Computed values

- Sc₄Au₃Sn (R-3m, No. 166): r2SCAN mean Sc Bader volume 11.5 Å^3, mean Au Bader volume 28.0 Å^3, mean Sn Bader volume 33.1 Å^3
- P-3m1 CaZn₂P₂(0001) covered by Pbam Pb₃O₄(100): r2SCAN+rVV10 interface separation energy 0.59 J m-2, shortest nearest-neighbour distance across the interface 2.09 Å, dipole potential step across the interface -0.05 eV
- Fe6CoGe (P4/mmm): PBEsol resistivity at 300 K with current parallel to a 12 μΩ·cm, ρc(300 K) 10 μΩ·cm
- PdPuI6 (C2/m): r2SCAN+rVV10 electron effective mass at 16° from the a axis 1.9 m₀, electron mass 16° off the ab-plane normal 10 m₀, electron effective mass along b 24 m₀
- HP3-silicon disulfide: r2SCAN shifted to the HSE06 gap threshold energy for direct absorption of 1 per micrometer 4.49 eV, calculated blueshift of the absorption onset from the bandgap 0.29 eV, threshold energy for direct absorption of 10 per micrometer 4.92 eV, coefficient of direct absorption for 589 nm light 0.00 per μm, photovoltaic efficiency limit of a 0.5 μm film from direct optical transitions 0.0 %
- P6/mmm YSi2(10-10) on F-43m CdS(110): r2SCAN+rVV10 (remark: this method failed a lab check: work of separation) interface separation energy 0.70 J m-2
- HfNi₆Ge₄ (P-6m2, No. 187): r2SCAN occupation n_5d per Hf atom 3.1, normalized first moment of the occupied Hf 5d projected density of states about EF -2.99 eV, occupation n_3d per Ni atom 8.9, normalized first moment of the occupied Ni 3d projected density of states about EF -2.31 eV, occupation n_4s per Ge atom 1.4, normalized first moment of the occupied Ge 4s projected density of states about EF -9.87 eV
- Er₅Si₃ (P6₃/mcm, No. 193): r2SCAN electric field gradient (EFG) Vzz at silicon nuclei 2.97 ×10²¹ V/m², electric field gradient asymmetry η at the silicon nucleus 0.09